Simulation summary

## SrGeSe2 (Cm)
vdW-DF-C09 results
unit cell volume (8 atoms): 220.4 Å³
volume per atom: 27.55 Å³

## zinc-blende boron antimonide
r²SCAN+D3 results
unit cell volume: 142.7 Å³
number of formula units Z: 4
volume per atom: 17.84 Å³

## demicheleite-(Br) (bismuth thiobromide) (Pnma)
r²SCAN+D3(BJ) results
unit cell volume (Z = 4): 329.5 Å³

## Al5Ga2P6As (R3m)
hybrid DFT (HSE06) results
unit cell volume (hexagonal axes): 871.6 Å³
number of formula units Z: 3

## Mg8Zr (I4/mmm)
r²SCAN+rVV10 results
unit cell volume (Z = 2): 398.7 Å³

## Al2Ge (P63/mmc)
SCAN+rVV10 results
unit cell volume: 131.7 Å³
number of atoms in the cell: 6
volume per atom: 21.95 Å³

## Sc2Ti3Ir (R-3m)
SCAN+rVV10 results
unit cell volume (hexagonal axes): 331.5 Å³
number of formula units Z: 3

## NbCu4Al8 (I4/mmm)
DFT (r2SCAN) results
unit cell volume: 367.1 Å³
number of atoms in the cell: 26

## HfFe5B2 (Immm)
PET-OMat-S (machine-learned potential) results
unit cell volume (16 atoms): 174.5 Å³

## La2CF2 (R-3m)
rev-vdW-DF2 results
unit cell volume (hexagonal axes): 280.0 Å³
number of atoms in the cell: 15
volume per atom: 18.67 Å³

## perovskite neodymium gallium oxide
BLYP results
unit cell volume (20 atoms): 248.4 Å³
volume per atom: 12.42 Å³

## LiCl (lithium chloride) (I4/mmm)
optB88-vdW results
unit cell volume: 159.3 Å³
number of formula units Z: 4

## ZrTiGe4O12 (C2)
rigid-ion Morse (force field) results
unit cell volume: 486.7 Å³
number of formula units Z: 2

## Sn3Te (P4/mmm)
r²SCAN+rVV10 results
unit cell volume: 117.9 Å³
number of atoms in the cell: 4

## Zr4Te3Se (I4mm)
r²SCAN+D3(BJ)-ATM results
unit cell volume: 389.5 Å³
number of atoms in the cell: 16
volume per atom: 24.34 Å³

## CaTlInBr3Cl (Cm)
DFT (PBEsol) results
unit cell volume (14 atoms): 459.1 Å³